Computed values

With r2SCAN+U, we obtain for orthorhombic NaTaMoO$_{6}$ (Ima2) a net moment per formula unit of 0.00 μB.
Calculations on Mn12Si5 (R32) with WC (remark: another spin order may be lower) yield a net magnetic moment of 27.82 μB/formula unit.
With r2SCAN+rVV10, we obtain for orthorhombic CsAcMnSe$_{3}$ (Cmcm) a net moment per formula unit of 0.00 μB.
Calculations on tetragonal CaAu$_{2}$S$_{2}$ (I4$_{1}$/amd) with r2SCAN+rVV10 yield a net moment per formula unit of 0.00 μB.
Calculations on monoclinic Mn$_{3}$AsCl$_{2}$Br (Pm) with PBEsol (remark: another spin order may be lower) yield a total magnetic moment of 14.40 μB/formula unit.
Calculations on Rh3Co7 (Amm2) with GAM (remark: another spin order may be lower) yield a total spin moment of 15.22 μB/formula unit.
Calculations on orthorhombic Co$_{2}$Rh$_{3}$Pt$_{2}$ (Cmmm) with r2SCAN yield a net magnetisation per formula unit of 0.00 μ_B.
Calculations on cubic Cd$_{15}$SnTe$_{16}$ (I$\bar{4}$3m) with r2SCAN+rVV10 yield a total spin moment per formula unit of 0.00 μB.
With r2SCAN, we obtain for LaMn6Al6 (Imm2) a magnetic moment per formula unit of 0.00 μB.
Calculations on BeGeF6 (R-3) with r2SCAN yield a total spin moment per formula unit of 0.00 μB.
Calculations on monoclinic RbHTeO$_{3}$ (Pc) with r2SCAN yield a total magnetic moment of 0.00 μB/formula unit.
With r2SCAN+D4, we obtain for TaW4H (Cmcm) a magnetic moment per formula unit of 0.00 μB.